Computed values

crystal; symmetry; method; remark; top zone-centre optical mode [cm^-1]
HfMoZn4; F-43m; SevenNet-0 (machine-learned potential); without LO-TO splitting; 328
triclinic C4H6Cl10Si4; No. 2; r²SCAN+D3(BJ); without LO-TO splitting; 3070